| Crystal | Symmetry | Case | Functional | Result |
|---|---|---|---|---|
| AgInSiSe₄ | I4̄, no. 82 | - | r2SCAN+rVV10 | E_hull 12 meV per atom; E_coh 3.57 eV per atom; crystallographic density Dx 5.01 g/cm3 |
| ZnH₂Se₂O₈ | P2₁/c, no. 14 | (010) surface plane, O (out of 3 O) termination above Se, 2 O (out of 3 O), O and ZnH | r2SCAN | theoretical forbidden gap width at the crystal surface 2.95 eV |
| NiRh₄Zn₂Sn | P4/mmm, no. 123 | - | r2SCAN | Ni–Rh nearest-neighbor distance 2.59 angstrom; Rh–Zn nearest-neighbor distance 2.59 angstrom; Rh–Sn nearest-neighbor distance 2.66 angstrom |
| Cu₂NiBS₄ | I4̄, no. 82 | - | HSE06 | theoretical bandgap 0.39 eV |
| hexagonal ErH₃ | - | - | r2SCAN | absorption cross section per unit volume of a small sphere in water from 400 to 700 nm 3.4 μm²/μm³; absorption cross section per unit volume of a small sphere in water from 700 to 1350 nm 0.01 μm²/μm³ |
| LaNiN | P4₂/mmc, no. 131 | - | r2SCAN | bare Drude plasma energy 1.81 eV; lowest unscreened intraband plasma energy over electric-field directions 1.67 eV; lowest-energy plasmon 12.63 eV; opaque-surface solar absorptance α_sol 56 %; VLT (10 nm film) 31 %; width of the energy range where the principal components of Re ε differ in sign 0.00 eV |
| Ba₈RhAu₂Ga | Cmmm, no. 65 | - | r2SCAN | absorption cross section per unit volume of a small sphere in water from 400 to 700 nm 44 μm²/μm³; absorption cross section per unit volume of a small sphere in water from 700 to 1350 nm 7.5 μm²/μm³ |
| CaGa₂SiO₆ | C2/c, no. 15 | - | r2SCAN | electron mass 4° off the c-axis 0.39 mₑ; effective mass of conduction electrons along a direction inclined 4° to the reciprocal lattice vector a* 0.46 mₑ; electron effective mass along b 0.47 mₑ |